Crystal & Symmetry & Method & Result \\
\hline
RbK2AcF6 & C2/m & r²SCAN shifted to the HSE06 gap & long-wavelength index of refraction 1.40; electronic dielectric constant 1.96; refractive index at 589 nm 1.41; double refraction at long wavelengths 0.006; birefringence at a wavelength of 589 nm 0.006; V-number 90 \\
C2H18CdN2O12S2 & P-1 & r²SCAN+rVV10 shifted to the HSE06 gap & long-wavelength index of refraction 1.54; electronic dielectric constant 2.38; refractive index at 589 nm 1.55; double refraction at long wavelengths 0.017; birefringence at a wavelength of 589 nm 0.017; V-number 81 \\
Cs2NaRuF6 & Fm-3m & r²SCAN shifted to the HSE06 gap & long-wavelength index of refraction 1.58; electronic dielectric constant 2.48; refractive index at 589 nm 1.59; optical absorption edge at 1 μm⁻¹ (direct transitions only) 4.11 eV; calculated absorption onset relative to the band gap 1.39 eV; optical absorption edge at 10 μm⁻¹ (direct transitions only) 7.08 eV \\
Bi2(SO4)3 (bismuth sulfate) & R-3 & r²SCAN shifted to the HSE06 gap & long-wavelength index of refraction 1.69; electronic dielectric constant 2.87; refractive index at 589 nm 1.72; double refraction at long wavelengths 0.014; birefringence at a wavelength of 589 nm 0.015; V-number 38 \\
SrCd2Cl6 & P-31m & r²SCAN+rVV10 shifted to the HSE06 gap & long-wavelength index of refraction 1.76; electronic dielectric constant 3.10; refractive index at 589 nm 1.79; double refraction at long wavelengths 0.012; birefringence at a wavelength of 589 nm 0.013; V-number 40 \\
C6H18N4O7S2 & P-1 & r²SCAN+rVV10 shifted to the HSE06 gap & long-wavelength index of refraction 1.62; electronic dielectric constant 2.63; refractive index at 589 nm 1.64; double refraction at long wavelengths 0.063; birefringence at a wavelength of 589 nm 0.067; V-number 60 \\
Li2Sn2S3 & C2/m & r²SCAN shifted to the HSE06 gap & long-wavelength index of refraction 2.97; electronic dielectric constant 8.80; refractive index at 589 nm 3.58; double refraction at long wavelengths 0.429; birefringence at a wavelength of 589 nm 0.869; optical absorption edge at 1 μm⁻¹ (direct transitions only) 1.53 eV \\
Cs4FeSe4 & P4_2/nmc & r²SCAN+rVV10 shifted to the HSE06 gap & long-wavelength index of refraction 2.57; electronic dielectric constant 6.61; refractive index at 589 nm 2.55; double refraction at long wavelengths 0.360; birefringence at a wavelength of 589 nm 0.919; optical absorption edge at 1 μm⁻¹ (direct transitions only) 0.55 eV \\
Rb3Au2TlBi2 & Pm & r²SCAN+rVV10 shifted to the HSE06 gap & long-wavelength index of refraction 3.55; electronic dielectric constant 12.6; refractive index at 589 nm 3.76; double refraction at long wavelengths 0.683; birefringence at a wavelength of 589 nm 1.452; optical absorption edge at 1 μm⁻¹ (direct transitions only) 1.18 eV \\
K2GeSe3 & C2/m & r²SCAN+rVV10 shifted to the HSE06 gap & long-wavelength index of refraction 2.12; electronic dielectric constant 4.50; refractive index at 589 nm 2.25; double refraction at long wavelengths 0.107; birefringence at a wavelength of 589 nm 0.105; optical absorption edge at 1 μm⁻¹ (direct transitions only) 2.70 eV \\
LiHfO(PO4) & C2/c & r²SCAN shifted to the HSE06 gap & long-wavelength index of refraction 1.71; electronic dielectric constant 2.91; refractive index at 589 nm 1.72; double refraction at long wavelengths 0.108; birefringence at a wavelength of 589 nm 0.116; V-number 57 \\
Np3PuO8 & Pm-3m & r²SCAN shifted to the HSE06 gap & long-wavelength index of refraction 2.32; electronic dielectric constant 5.41; refractive index at 589 nm 2.56; optical absorption edge at 1 μm⁻¹ (direct transitions only) 2.19 eV; calculated absorption onset relative to the band gap 0.21 eV; optical absorption edge at 10 μm⁻¹ (direct transitions only) 2.53 eV \\
Cs2CaH4 & I4/mmm & r²SCAN shifted to the HSE06 gap & long-wavelength index of refraction 1.72; electronic dielectric constant 2.94; refractive index at 589 nm 1.76; double refraction at long wavelengths 0.001; birefringence at a wavelength of 589 nm 0.002; V-number 21 \\
Ca4PbSn & P4/mmm & r²SCAN shifted to the HSE06 gap + spin-orbit coupling & long-wavelength index of refraction 3.26; electronic dielectric constant 10.6; refractive index at 589 nm 3.40; double refraction at long wavelengths 0.003; birefringence at a wavelength of 589 nm 0.046; optical absorption edge at 1 μm⁻¹ (direct transitions only) 0.95 eV \\
InBF4 (indium(I) tetrafluoroborate) & Pnma & r²SCAN shifted to the HSE06 gap & long-wavelength index of refraction 1.61; electronic dielectric constant 2.58; refractive index at 589 nm 1.64; double refraction at long wavelengths 0.007; birefringence at a wavelength of 589 nm 0.010; V-number 27 \\
Mg3BiSb & P-1 & r²SCAN shifted to the HSE06 gap + spin-orbit coupling & long-wavelength index of refraction 3.12; electronic dielectric constant 9.73; refractive index at 589 nm 3.86; double refraction at long wavelengths 0.081; birefringence at a wavelength of 589 nm 0.368; optical absorption edge at 1 μm⁻¹ (direct transitions only) 1.31 eV \\